Ti(0001)/1L MoSi2N4 by r2SCAN+rVV10 → unrelaxed work of separation 1.32 J/m², spacing 2.24 Å, work function of the contact 4.68 eV, change of vacuum level on adding the sheet -0.990 eV
ZrC(100)/1L ZrSe2 by r2SCAN+rVV10 → unrelaxed work of separation 0.797 J/m², spacing 2.953 Å, work function of the contact 4.044 eV, change of vacuum level on adding the sheet 0.995 eV